DFT results

Compound  Symmetry  System  Theory  Remark  Result
Ba2 Ge1 O6 Sn1  No. 166  -  r²SCAN  -  E_f -2.38 eV per atom
MnRhAs6  C2/m  -  r²SCAN  -  electric field gradient (EFG) Vzz at manganese nuclei -0.61 ×10²¹ V/m²; asymmetry parameter of the electric field gradient at Mn 0.77; Mn quadrupolar coupling constant CQ (absolute value) 4.89 MHz; highest Mn NQR frequency 1.34 MHz; electric field gradient (EFG) Vzz at rhodium nuclei -1.65 ×10²¹ V/m²; asymmetry parameter of the electric field gradient at Rh 0.40
P1 V3  No. 223  -  r²SCAN  -  E_f -0.72 eV per atom
chalcopyrite GaAlAs₂  No. 122  V(Ga)  r2SCAN with HSE06 band edges  -  no. of unpaired electrons for defect charge -1 2; no. of unpaired electrons for defect charge -2 1; no. of unpaired electrons for defect charge -3 0.00
LaNbO3(TeO3)  P-1  -  r²SCAN  -  incompressibility 92 GPa
Ir2 Ni1 W1  No. 139  -  r²SCAN  -  net magnetic moment μ 0.06 Bohr magnetons per atom
Sn3IrS8  C2/m  -  r2SCAN+rVV10  -  modulus of rigidity (G) 27.8 GPa; Young's modulus 70.2 GPa; Poisson ratio 0.26; mass density 5.29 g cm⁻³; bulk modulus 37.9 GPa; elastic anisotropy index Aᵁ 3.9
B3 H8 K1  No. 63  -  HSE  -  optical permittivity ε_opt 2.50; index of refraction (n) 1.58; optical birefringence 0.081; sub-bandgap reflectance 0.051; electronic polarisability 9.24 Å³ per formula unit
As1 Ga3 In1 Sb3  No. 8  -  OFR2  -  mean density of states in a window of roughly ±0.2 eV centred on EF 0.385 states/eV per atom
Li6HgI8  Fm-3m  -  r2SCAN+rVV10 shifted to the HSE06 gap  -  coefficient of direct absorption for 589 nm light 0.082 per μm; limiting efficiency of a 0.5-micrometre-thick solar cell based on the direct absorption spectrum 13.7 %
Ba1 Mn3 O6  No. 14  -  r²SCAN  -  incompressibility 96 GPa
Al1 In1 Mg1 Te4  No. 82  Zn(In)  HSE  further charges may be stable  (1-/0) charge transition level above the VBM 0.37 eV; (1-/0) charge transition level below the CBM 1.82 eV
Ag2 Al1 Cu1 F6  No. 12  -  r²SCAN  -  electron effective mass at 2° from the normal to the bc plane 0.58 m₀; electron effective mass along [010] 1.3 m₀; electron m* at 2° relative to the c axis 2.7 m₀
Pt1 Si3 Y3  No. 12  -  r²SCAN  -  Fermi-level DOS projected onto Y 4d orbitals (per eV per Y atom) 0.79; Fermi-level DOS projected onto Pt 5d orbitals (per eV per Pt atom) 0.26; Fermi-level DOS projected onto Si 3p orbitals (per eV per Si atom) 0.26
Mn2Pt2O7  Fd-3m  at 300 K  r2SCAN+U  -  median mean free path of heat-carrying phonons 44 nm; median vg (heat carriers) 3.4 km s⁻¹; median relaxation time of heat-carrying phonons 10 ps
Co3 La1 Si2  No. 191  -  r²SCAN  -  bare Drude plasma energy 4.13 eV; lowest of the three principal unscreened plasma energies 2.49 eV; ħω of the lowest plasmon 15.63 eV; plasmonic quality factor −ε1/ε2 at 633 nm 0.18; solar absorptivity of the opaque material 44 %; luminous transmittance of a 10 nm thick film 33 %